Calculated properties

r2SCAN+rVV10 predicts that monoclinic thulium sulfide (Tm$_3$S$_4$) [#12] has a width of the clear window above the lowest plasmon of 1.68 eV, a width of the hyperbolic range of photon energy of 0.13 eV, a chroma C* of 15, a lightness L* of 36, a redness a* of 0.00 and a yellowness b* of -15.
r2SCAN gives orthorhombic ordered GaAl$_2$O$_5$ [#58] a nearest neighbours (O–O) of 1.45 Å, a nearest neighbours (Al–O) of 1.73 Å and a nearest neighbours (Ga–O) of 1.78 Å.
r2SCAN gives SrPtSb [P-6m2] a superconducting temperature at other mu star (0.10) of 1.3 K and a superconducting temperature at other mu star (0.16) of 0.42 K.
r2SCAN+rVV10 with HSE06 band edges predicts that Sr$_3$V$_2$O$_8$ (01$\bar{1}$5) on a Ca$_3$V$_2$O$_8$ (11$\bar{2}$) substrate has a valence offset (film less substrate) of -0.264 eV and a conduction offset (film less substrate) of -0.0338 eV.
HSE06 + spin-orbit coupling predicts that electron carriers in P-Cu$_2$WS$_4$ has a Seebeck coefficient at 300 K (doping 1e+18 per cm³) of -570 μV/K, a Seebeck coefficient at 300 K (doping 1e+19 per cm³) of -372 μV/K, a Seebeck coefficient at 300 K (doping 1e+20 per cm³) of -183 μV/K and a Seebeck coefficient at 300 K (doping 1e+21 per cm³) of -59 μV/K.
r2SCAN gives tetragonal lead palladium fluoride (PbPdF$_4$) [#140] a rms displacement along one axis at 298 K (Pb) of 0.104 Å, a rms displacement along one axis at 298 K (Pd) of 0.097 Å and a rms displacement along one axis at 298 K (F) of 0.136 Å.
HSE06 predicts that triclinic NaAsTeO$_5$ [#2] has a calculated least direct gap of 4.65 eV, a calculated band gap with spin-orbit coupling of 4.59 eV and a calculated least direct gap with spin-orbit coupling of 4.62 eV.
r2SCAN predicts that monoclinic zirconium titanium nickel arsenide (Zr$_2$TiNi$_4$As$_4$) [#6] has a plasma frequency of 1.22 eV, a rms Fermi velocity of 2.11 ×10⁵ m/s, a resistivity times mean free path of 74.7 ×10⁻¹⁶ Ω m², a lowest plasma frequency of 1.03 eV, a highest plasma frequency of 1.32 eV and a resistivity times mean free path along best axis of 62.5 ×10⁻¹⁶ Ω m².
r2SCAN predicts that the tetragonal Mn-Ir-Al compound MnIr$_5$Al$_4$(110) surface [#123] (outermost layer MnIr$_5$Al$_4$, subsurface MnIr$_5$Al$_4$) has a surface energy of 2.26 J/m².
r2SCAN+rVV10 gives RbMgScTe3 [P21/m] a quadrupole coupling size (Mg) of 3.33 MHz, a highest NQR line (Mg) of 0.946 MHz, a field gradient Vzz (Sc) of 1.19 ×10²¹ V/m², a field gradient's asymmetry (Sc) of 0.22, a quadrupole coupling size (Sc) of 6.36 MHz and a highest NQR line (Sc) of 1.36 MHz.
r2SCAN predicts that tetragonal Ti-Mn compound Ti$_2$Mn [#139] has a shear modulus of 39 GPa.
r2SCAN predicts that trigonal Hf$_6$C$_2$N$_3$ [#162] has a resistivity times mean free path along worst axis of 29.1 ×10⁻¹⁶ Ω m².
r2SCAN gives tetragonal Fe-Ni-Pt compound FeNi$_2$Pt [#119] a states at Fermi level with spin-orbit coupling of 0.95 per eV per atom and a cohesive energy with spin-orbit coupling of 4.93 eV/atom.
r2SCAN + spin-orbit coupling predicts that hexagonal strontium phosphide (SrP) [#189] (remark: The undoped crystal's own electrons and holes change the coefficient by 10 μV/K or more up to 10¹⁹ per cm³ at 900 K, and the second set's often at heavier doping and lower temperature too. Those values hang on the gap, and on giving electrons and holes the same relaxation time. r2SCAN usually makes a gap too narrow. HSE06 gives these bands a gap of 1.12 eV) has a undoped Seebeck coefficient (a, 600 K) of 194 μV/K, a undoped Seebeck coefficient (a, 900 K) of 186 μV/K, a undoped Seebeck coefficient (c, 600 K) of -421 μV/K and a undoped Seebeck coefficient (c, 900 K) of -327 μV/K.
LDA gives the (001) face of monoclinic rubidium mercury bromide (RbHgBr$_3$) [#12] (20.4 Å film) a calculated band gap of 2.43 eV.
r2SCAN shifted to the HSE06 gap predicts that monoclinic potassium lithium neptunium oxide (K$_2$Li$_2$NpO$_4$) [#12] has an onset of direct absorption at 1 per μm of 4.56 eV, a calculated onset above band gap of 0.98 eV, an onset of direct absorption at 10 per μm of 4.61 eV, a direct absorption at 589 nm of 0.00 per μm and an efficiency of an ideal solar cell 0.5 μm thick by direct absorption of 0.1 %.
r2SCAN gives monoclinic strontium osmium oxide (Sr$_7$Os$_4$O$_{19}$) [#12] (at 300 K) a median free path (heat carriers) of 14 nm, a median speed (heat carriers) of 2.5 km/s and a median lifetime (heat carriers) of 5.0 ps.
r2SCAN+rVV10 predicts that hexagonal rubidium osmium bromide (Rb$_3$Os$_2$Br$_9$) [#194] has a distance to the next valence band of 0.00 eV.
r2SCAN+U gives tetragonal lutetium tungsten oxide (LuWO$_4$) [#88] a field gradient Vzz (O) of -3.88 ×10²¹ V/m², a field gradient's asymmetry (O) of 0.99, a quadrupole coupling size (O) of 2.40 MHz and a highest NQR line (O) of 0.637 MHz.
r2SCAN gives tetragonal Zr$_2$GeSiSe$_2$ [#115] a mean Bader charge (Zr) of 1.73 e, a mean Bader charge (Ge) of -0.72 e, a mean Bader charge (Si) of -0.53 e and a mean Bader charge (Se) of -1.10 e.
MS2 gives the orthorhombic ordered Mg$_{0.5}$Cd$_{0.5}$S(010) surface [#59] (7.9 Å film) a calculated smallest direct gap of 1.556 eV.
r2SCAN gives tetragonal yttrium hafnium germanide (Y$_2$HfGe$_2$) [#127] a mean Bader basin volume (Y) of 16.3 Å³, a mean Bader basin volume (Hf) of 23.9 Å³ and a mean Bader basin volume (Ge) of 28.4 Å³.
r2SCAN+rVV10 gives the InSb (110)/SiC$_2$N$_4$ (110) interface a work of separation of 0.340 J/m², a shortest distance across of 2.25 Å and an interface dipole of -0.0933 eV.
G0W0@r2SCAN gives monoclinic titanium tungsten oxide (TiW$_2$O$_8$) [#15] an electrons' onset of fast impact ionisation by G0W0 of 7.99 eV, a calculated band gap by G0W0, as the ionisation rates use it of 4.02 eV, a holes' onset of fast impact ionisation by G0W0 of 5.5 eV and a lifetime of electrons 15 eV above the conduction bottom by G0W0 of 0.93 fs.